We ran r2SCAN with HSE06 band edges on an Y_Zr center in tetragonal zirconium dioxide (growth conditions most conducive to defect formation) and found that its defect formation energy with EF halfway between the VBM and CBM is 0.08 eV.
We ran r2SCAN+rVV10 on CdAlSbSe (R3m) and found that its bulk modulus B0 is 55 GPa.
When CuAlS2 (Pna21) is calculated with HSE06, the magnetic moment per atom is 0.00 μB/atom.
When CHLiO2 (C2/c, no. 15) is calculated with r2SCAN+rVV10 shifted to the HSE06 gap, the n(0) is 1.47, the high-frequency dielectric constant ε∞ is 2.15, the real part of the complex refractive index at 589 nm is 1.48, the static electronic birefringence is 0.033, the refractive-index anisotropy at 589 nm is 0.034 and the constringence is 55.
When MnBe2 (P63/mmc) is calculated with r2SCAN, the ε2^inter(3 eV) is 14 and the ε2^inter(5 eV) is 7.4.
We ran PET-MAD, harmonic, on a structure that the potential relaxed and DFT didn't on Ir1 O4 Si1 (P21, no. 4) and found that its minimum optical mode frequency at Γ from a machine-learning force field (MLFF, imaginary modes negative) is 32 cm^-1, its ω_max(Γ) (MLIP, no LO-TO splitting) is 1212 cm^-1, its minimum phonon frequency over cell-doubling q-points with a machine-learned interatomic potential (negative values denote imaginary frequencies) is 8 cm^-1, its most negative phonon frequency (MLIP, 0 if no imaginary modes) is 0 cm^-1, its highest phonon frequency from a machine-learned interatomic potential is 1212 cm^-1 and its average phonon frequency from a machine-learning interatomic potential is 483 cm^-1.
When As1 O8 Sc1 V1 Y1 (I-4m2, no. 119) is calculated with PET-OMat-S+D3(BJ) (machine-learned potential), the bulk modulus B0 is 138 GPa.
We ran PET-OMAD-S (machine-learned potential) on Al3Ga2Sb2As3 (Cm) and found that its longitudinal sound speed in the polycrystalline material is 4.744 km s⁻¹, its transverse elastic wave velocity in the polycrystal is 2.697 km s⁻¹ and its θD from the mean sound velocity is 305.2 K.
We ran r2SCAN on Hf1 O3 Rb2 (Cmc21, no. 36) and found that its high-frequency dielectric constant ε∞ is 2.62, its wavenumber of the lowest optical phonon at the Γ point is 52 cm^-1 and its highest phonon frequency at Γ with the non-analytical term correction is 799 cm^-1.
We ran r2SCAN+rVV10 on a random alloy of Mo0.65Zr0.35Se2 (R3m, no. 160) and found that its heat of mixing is 71.0 meV/atom, its regular solution parameter Ω is 0.936 eV per shared site, its net spin magnetic moment per atom is 0.03 μB/atom, its mass per unit volume is 6.30 g/cm3 and its (V − V_Vegard)/V_Vegard is -0.7 %.
We ran r2SCAN on Bi1 Ca1 F5 (C2/c, no. 15) and found that its ⟨ε∞⟩ is 2.878 and its mean long-wavelength refractive index is 1.697.
When hexagonal Tc(0001)/X1-La2SiO5(10-1), fit 3 is calculated with r2SCAN+rVV10 (remark: this method failed a lab check: work of separation), the work of interfacial separation is 1.30 J/m2.
We ran r2SCAN on Ba2Pt5Ag5 (Pmmm) and found that its Ba 5d partial density of states at the Fermi level per eV per Ba atom is 0.13, its Pt 5d partial density of states at the Fermi level per eV per Pt atom is 0.38 and its Ag 4d partial density of states at the Fermi level per eV per Ag atom is 0.036.
When Br2 Cu1 Li4 N1 (Immm, no. 71) is calculated with HSE06 (remark: doubtful), the CBM effective mass is 0.47 m0.
When Se on P's site next to Sn on In's site in zinc-blende InP (F-43m) is calculated with HSE06, the net spin magnetic moment ms at defect charge +2 is 0 μ_B, the net spin magnetic moment ms at defect charge +1 is 1 μ_B and the net spin magnetic moment ms at defect charge 0 is 0 μ_B.
We ran HSE06 + spin-orbit coupling on Ag1 Rh1 Se2 (R-3m, no. 166) and found that its electrical conductivity per relaxation time σ/τ of the undoped material at 600 K is 0.010 ×10¹⁸ per Ω m s and its electrical conductivity per relaxation time σ/τ of the undoped material at 900 K is 0.18 ×10¹⁸ per Ω m s.
We ran r2SCAN on Li2 S6 U2 Zr1 (C2/m, no. 12) and found that its U-site μ_spin magnitude (incl. SOC) is 2.24 μ_B, its Zr-site μ_spin magnitude (incl. SOC) is 0.26 μ_B and its total ms (with SOC) is 5.77 μB per formula unit.
We ran r2SCAN on the Al 2p core level of Al1 Co1 Mn2 (F-43m, no. 216) (reference: aluminium, in space group 225) and found that its Fermi-referenced EB is 71.94 eV, its core-level shift is -0.76 eV, its initial-state CLS is -1.11 eV and its screening contribution to the core-level shift is 0.36 eV.
When Be2 Mg3 Se2 Te3 (R3m, no. 160) is calculated with PET-OMat-S (machine-learned potential), the stiffness matrix element C44 is 14.86 GPa, the νH is 0.321, the longitudinal sound speed in the polycrystalline material is 4.129 km s⁻¹, the transverse elastic wave velocity in the polycrystal is 2.122 km s⁻¹ and the θD from the mean sound velocity is 236.2 K.
We ran HSE06 + spin-orbit coupling on Ag2 Mg1 Se4 Sn1 (I-4, no. 82) and found that its thermopower S (undoped, a direction, 900 K) is -539 uV/K and its thermopower S (undoped, c direction, 900 K) is -502 uV/K.
When C16H16CuN2O5 (P-1) is calculated with r2SCAN+rVV10, the magnetic moment per atom is 0.00 μB/atom.
When N1 Ta1 Ti3 (C2/m, no. 12) is calculated with r2SCAN, the unscreened Drude plasma energy is 2.15 eV, the minimum principal-axis bare plasma energy ħω_p,min is 1.58 eV, the first (lowest) plasmon energy is 18.25 eV, the plasmonic quality factor −ε1/ε2 at 633 nm is 0.06, the solar absorptivity of the opaque material is 42 % and the T_vis of a 10 nm film is 24 %.
We ran PBEsol on B5N4As (Imm2) and found that its DOS near EF (about ±0.2 eV) is 0.048 states/eV per atom.
When Au1 Cu2 Pt2 (Cmmm, no. 65) is calculated with r2SCAN, the maximum ρλ over the transport axes is 12.4 ×10⁻¹⁶ Ω m².